First-principles data

## CoSi4 (1 0 1) surface [I4/mmm], spin-restricted
r²SCAN results
surface formation energy: 1.22 J m-2

## Zn2Ge3O8 [P4332]
r²SCAN results
distance to the convex hull: 5 meV per atom
cohesive energy Ec: 4.65 eV/atom
calculated density: 5.71 g/cc
experiment: density = 5.72 g/cm³ (ordered spinel, X-ray density)

## Ba3BeN2O [P4/mmm]
r²SCAN results
V/N: 20.7 Å^3/atom

## BaMnSe2 [P21/c]
r2SCAN+rVV10 results
hole band mass in a direction inclined at 3° to [001]: 0.47 m₀
mh* (3° from a*): 3.7 m₀
hole effective mass along [010]: 4.2 m₀

## YMg5Pd2 [Immm]
r²SCAN results
reflectance (λ = 450 nm): 65 %
reflectance (λ = 550 nm): 71 %
reflectance (λ = 633 nm): 76 %
reflectance (λ = 650 nm): 76 %

## Ca2Co3As4 [P-4m2]
r²SCAN results
(ρλ)_max (worst transport axis): 20.6 ×10⁻¹⁶ Ω m²
degree of spin polarization of the current: 31 %

## LiMg2InSe4 [Pmn21], Mn substituting for Mg
r2SCAN+rVV10 with HSE06 band edges results
full width at half maximum of the emission band at 300 K for electron capture at charge +1: 0.33 eV

## NaAgCu2O4 [P-1]
r2SCAN+U results
largest atomic magnetic moment: 0.64 μB
saturation magnetization: 0.00 T
energy change from FM to the most stable non-FM ordering: -24 meV per magnetic atom

## Ca2In5Bi [Pbam]
r²SCAN results
bare plasma frequency ωpl: 5.27 eV
root mean square (RMS) electron velocity on the Fermi surface: 7.96 ×10⁵ m/s
ρλ: 15.2 ×10⁻¹⁶ Ω m²
minimum plasma energy ħω_p: 5.23 eV
maximum plasma energy ħω_p: 5.35 eV
product of resistivity and electron mean free path along the most favourable axis: 14.7 ×10⁻¹⁶ Ω m²

## Rb2LiVS4 [Fddd]
r2SCAN+rVV10 results
V–S nearest-neighbor distance: 2.15 Å
Li–S nearest-neighbor distance: 2.39 Å
Rb–S nearest-neighbor distance: 3.39 Å

## CdAg2TiS4 [I-4]
MACE-MPA-0 (machine-learned potential) results
min. optical phonon freq. at Γ (imag. as negative): 43.65 cm^-1

## Pt4NiCuGa2 [P4/mmm]
HSEsol results
V/N: 13.5 Å^3/atom

## NbO-type WN
PBEsol + spin-orbit coupling results
SC gap: 0.33 meV
relative spread of SC gap values: 74 %
superconducting London penetration depth: 44 nm
superconducting coherence length: 270 nm
Sommerfeld constant γ including the electron-phonon factor (1 + λ): 2.3 mJ/(K² mol of formula units)
N(EF) for both spins: 0.32 per eV per atom

## Sb3Se2 [R-3m]
r²SCAN results
min. optical phonon freq. at Γ (imag. as negative): 30.31 cm^-1

## HfSiO4 [I41/amd], Al on Si's site
HSE06 results
(1+/0) charge transition level above the VBM: 0.19 eV
(1+/0) charge transition level below the CBM: 7.05 eV
(0/1-) charge transition level above the VBM: 0.64 eV
(0/1-) charge transition level below the CBM: 6.60 eV

## SnMo(PO4)2 [C2/m]
r2SCAN+U results
distance to the convex hull: 92 meV per atom
calculated density: 4.21 g/cc
formation energy with SOC: -2.190 eV/atom